Simulation summary

When GaAl5N3As3 [P3m1, #156] is calculated with LDA, the electronic DOS in a window of about ±0.4 eV centered on the Fermi energy is 0.087 states/eV per atom.
We ran PBEsol on a Cd_{Pd} center (site 3 of 5) in Zr3Pd12In [P4/mmm, #123] (site fraction 1/24) (remark: doubtful: the average over energy may be far from the value at the Fermi level itself, and can even change the other way) and found that its electronic DOS in a window of about ±0.4 eV centered on the Fermi energy is 0.344 states/eV per atom.
We ran r2SCAN on Mg4ScAg3 [Im-3m, #229] and found that its electronic DOS in a window of about ±0.4 eV centered on the Fermi energy is 0.553 states/eV per atom.
We ran LDA on a neutral Va_{C} center in Ba2IrAgC [P4/mmm, #123] (calculated in a cell of 30 atoms) and found that its electronic DOS in a window of about ±0.4 eV centered on the Fermi energy is 0.525 states/eV per atom.
When a Nb_{Co} center in delafossite PdCoO2 [R-3m, #166] (dopant: Nb, 14.3%) is calculated with WC (remark: doubtful: the average over energy may be far from the value at the Fermi level itself, and can even change the other way), the electronic DOS in a window of about ±0.4 eV centered on the Fermi energy is 0.425 states/eV per atom.
We ran PBEsol on Hf2MoCo6Al3 [P4/mmm, #123] ((001) plane strained biaxially by +2.4%) and found that its electronic DOS in a window of about ±0.4 eV centered on the Fermi energy is 0.691 states/eV per atom, its spin polarization near the Fermi level is 4.52 %, its largest single-site spin moment (m_max) is 1.184 Bohr magnetons and its mean in-plane stress σ∥ (positive = tensile) is 6.069 GPa.
When Co3AsO8 [R-3m, #166] is calculated with r2SCAN, the electronic DOS in a window of about ±0.4 eV centered on the Fermi energy is 0.472 states/eV per atom, the spin polarization near the Fermi level is -75.43 % and the largest single-site spin moment (m_max) is 0.477 Bohr magnetons.
We ran PBEsol on CoPdGe2 [P21/c] (2 + 2 superlattice) and found that its electronic DOS in a window of about ±0.4 eV centered on the Fermi energy is 0.379 states/eV per atom.
When Mn substituting for Ru in MgRu2Ge2 [I4/mmm] (1 in 10) is calculated with HISS, the electronic DOS in a window of about ±0.4 eV centered on the Fermi energy is 0.292 states/eV per atom, the spin polarization near the Fermi level is -0.12 %, the total magnetic moment per cell is 3.75 Bohr magnetons and the largest single-site spin moment (m_max) is 4.109 Bohr magnetons.
We ran HSE06 on Ni substituting for Cu in Cu6GaO8 [I4/mmm] (1 in 12) and found that its electronic DOS in a window of about ±0.4 eV centered on the Fermi energy is 0.323 states/eV per atom.
When a Fe_{Co} center (site 1 of 4) in V2MnCo9 [P4/mmm, #123] (dopant: Fe, 11.1%) is calculated with LDA, the electronic DOS in a window of about ±0.4 eV centered on the Fermi energy is 1.245 states/eV per atom.
When VTi4S6Se4 [P3m1, #156] (lattice parameters set to VSn4S6Se4 values) is calculated with r²SCAN+rVV10, the electronic DOS in a window of about ±0.4 eV centered on the Fermi energy is 0.462 states/eV per atom, the spin polarization near the Fermi level is 30.05 % and the largest single-site spin moment (m_max) is 1.595 Bohr magnetons.